DFT results

NiSi2(110) contact to Si(110) with indium substituted for silicon at the interface, impurity sheet density 1.59×10¹⁴ cm⁻² / r2SCAN meta-GGA (remark: an idealized interface; this method failed its lab check) / energy of segregation from the silicon interior to the interface -1.03 eV / E(solute at interface) − E(solute in bulk NiSi2) -0.31 eV / transfer energy from bulk Si to bulk NiSi2 -0.73 eV / electron barrier change due to interface doping, ΦBn(doped) − ΦBn(clean) 0.05 eV
Sn substituting for Si at the Ti5Si3(10-11)/Si(001) interface, impurity sheet density 1.69×10¹⁴ cm⁻² / HSE06 hybrid DFT (remark: another sort of site lies lower; the contact is strongly strained; an idealized interface; the same calculation in r2SCAN failed its lab check) / energy of segregation from the silicon interior to the interface -0.42 eV / E(solute at interface) − E(solute in bulk Ti5Si3) -1.46 eV / transfer energy from bulk Si to bulk Ti5Si3 1.04 eV
type-B CoSi2(111)/Si(111) interface with Sb substituted for Si, impurity sheet density 1.95×10¹⁴ cm⁻² / r2SCAN meta-GGA (remark: the contact is strongly strained; a lone dopant may differ; an idealized interface; this method failed its lab check) / energy of segregation from the silicon interior to the interface -0.84 eV / E(solute at interface) − E(solute in bulk CoSi2) -1.15 eV / transfer energy from bulk Si to bulk CoSi2 0.30 eV
aluminum sitting on gallium or indium sites where the In0.25Ga0.75N layer meets the underlying GaN(0001), impurity sheet density 2.85×10¹⁴ cm⁻² / r2SCAN meta-GGA / E(solute at interface) − E(solute in bulk GaN) -0.07 eV / E(solute at interface) − E(solute in bulk In0.25Ga0.75N) 0.01 eV / partition energy E_part (in In0.25Ga0.75N − in GaN) -0.08 eV / change in the band discontinuities ΔEv and ΔEc (In0.25Ga0.75N minus GaN) 0.04 eV
Sn substituting for In at the TiN(001)/InP(001) interface, impurity sheet density 1.43×10¹⁴ cm⁻² / HSE06 hybrid DFT (remark: the reference site may not be converged; an idealized interface; the same calculation in r2SCAN failed its lab check on Si and Ge) / E(solute at interface) − E(solute in bulk InP) -0.60 eV
Se_Si at the graded SiO2/Si(001) interface, impurity sheet density 1.69×10¹⁴ cm⁻² / HSE06 hybrid DFT (remark: another sort of site lies lower; a lone dopant may differ; an idealized interface; this method failed its lab check) / energy of segregation from the silicon interior to the interface -1.00 eV / upward shift of the SiO2 band edges relative to silicon caused by the dopant -0.02 eV
Bi in place of Ge or Si at the interface of Si0.5Ge0.5 on Ge(001), 1.55×10¹⁴ per cm² / r2SCAN meta-GGA (remark: the alloy is an ordered stand-in) / energy of segregation from the germanium interior to the interface -0.08 eV / E(solute at interface) − E(solute in bulk Si0.5Ge0.5) 0.03 eV / transfer energy from bulk Ge to bulk Si0.5Ge0.5 -0.12 eV
Ga substituting for Ge at the NiGe(101)/Ge(111) interface, impurity sheet density 0.9×10¹⁴ cm⁻² / r2SCAN meta-GGA (remark: an idealized interface; this method failed its lab check) / energy of segregation from the germanium interior to the interface -0.60 eV / E(solute at interface) − E(solute in bulk NiGe) -0.30 eV
chlorine interstitial at the interface between InAs and the GaSb(001) substrate, impurity sheet density 1.33×10¹⁴ cm⁻² / r2SCAN meta-GGA / E(solute at interface) − E(solute in bulk InAs) -0.21 eV / change in the band discontinuities ΔEv and ΔEc (InAs minus GaSb) 0.16 eV
Sb in place of Ge or Si at the interface of Si0.5Ge0.5 on Si(111), 1.95×10¹⁴ per cm² / r2SCAN meta-GGA (remark: the alloy is an ordered stand-in) / energy of segregation from the silicon interior to the interface 0.01 eV / E(solute at interface) − E(solute in bulk Si0.5Ge0.5) -0.07 eV / transfer energy from bulk Si to bulk Si0.5Ge0.5 0.08 eV
W_Ni substitutional defect at the interface between NiSi(100) and Si(111), impurity sheet density 1.3×10¹⁴ cm⁻² / HSE06 hybrid DFT (remark: the contact is strongly strained; an idealized interface; the same calculation in r2SCAN failed its lab check) / E(solute at interface) − E(solute in bulk NiSi) -0.84 eV
substitutional P on the Ge site at the GeO2/Ge(111) interface, impurity sheet density 1.79×10¹⁴ cm⁻² / r2SCAN meta-GGA (remark: an idealized interface; this method failed its lab check) / energy of segregation from the germanium interior to the interface -1.25 eV
C substituting for Si at the Y3Si5(0001)/Si(111) interface, impurity sheet density 1.3×10¹⁴ cm⁻² / HSE06 hybrid DFT (remark: another sort of site lies lower; an idealized interface; the same calculation in r2SCAN failed its lab check) / energy of segregation from the silicon interior to the interface -0.06 eV / E(solute at interface) − E(solute in bulk Y3Si5) -0.79 eV / transfer energy from bulk Si to bulk Y3Si5 0.72 eV / electron barrier change due to interface doping, ΦBn(doped) − ΦBn(clean) 0.03 eV
substitutional Bi on the P site at the In0.5Al0.5P/In0.5Ga0.5P(001) interface, impurity sheet density 1.55×10¹⁴ cm⁻² / r2SCAN meta-GGA / E(solute at interface) − E(solute in bulk In0.5Ga0.5P) 0.00 eV / E(solute at interface) − E(solute in bulk In0.5Al0.5P) -0.22 eV / partition energy E_part (in In0.5Al0.5P − in In0.5Ga0.5P) 0.22 eV / change in the band discontinuities ΔEv and ΔEc (In0.5Al0.5P minus In0.5Ga0.5P) 0.00 eV
F_i at the SiO2/4H-SiC(0001) interface, impurity sheet density 1.74×10¹⁴ cm⁻² / r2SCAN meta-GGA (remark: a nearly equal site gives another shift; an idealized interface; this method failed its lab check) / segregation energy from bulk 4H-SiC -2.86 eV / ΔV_dopant (electron energy, SiO2 − SiC) 0.00 eV
C in place of N at the interface of ZrB2(0001) on GaN(0001), 2.85×10¹⁴ per cm² / r2SCAN meta-GGA (remark: the reference site may not be converged; a lone dopant may differ; an idealized interface; this method failed its lab check on Si and Ge) / E(solute at interface) − E(solute in bulk GaN) -1.06 eV